First-principles data

| crystal | symmetry | case | theory | cubic forces at classical thermal displacements percent of harmonic | four phonon percent of heat carrying phonons scattering | tunnelling percent of conductivity |
|---|---|---|---|---|---|---|
| B20 nickel monosilicide | P2_13, no. 198 | at 300 K | r²SCAN | 20 | 6 | 7 |
| GaAlSb2 | I-42d, no. 122 | at 600 K | r²SCAN+rVV10 | 24 | 31 | 1 |
| NiCoFeF6 | P4_2nm, no. 102 | at 300 K | r²SCAN+U | 22 | 11 | 7 |
| NaYbSiO4 | Pnma | at 600 K | r²SCAN | 21 | 10 | 14 |
| TiMnCoSn | F-43m, no. 216 | at 600 K | r²SCAN | 26 | 13 | 18 |
| Pt2Si | I4/mmm | at 600 K | r²SCAN | 24 | 27 | 2 |
| CuIn2AsS2 | I-4m2, no. 119 | at 300 K | r²SCAN | 21 | 19 | 1 |
| PtSnSe4 | P2/m | at 300 K | r²SCAN+rVV10 | 15 | 4 | 0.00 |
| D019 WCo3 | P6_3/mmc, no. 194 | at 600 K | r²SCAN | 17 | 9 | 2 |
| NASICON-type lithium iron(III) phosphate | - | at 300 K | r²SCAN+U | 14 | 14 | 24 |
| Ba2AlRuO6 | Fm-3m, no. 225 | at 600 K | r²SCAN | 23 | 10 | 15 |
| ScSeS | P-1, no. 2 | at 600 K | r²SCAN | 26 | 14 | 17 |
| SrBiO(AsO4) | P-1, no. 2 | at 600 K | r²SCAN | 22 | 15 | 23 |
| CaSnO3 | Pnma | at 300 K | r²SCAN | 15 | 14 | 8 |
| praseodymium orthotantalate | P2_1/c, no. 14 | at 600 K | r²SCAN | 20 | 18 | 42 |
| In3AsSe3 | Pmn2_1, no. 31 | at 600 K | r²SCAN+rVV10 | 28 | 39 | 13 |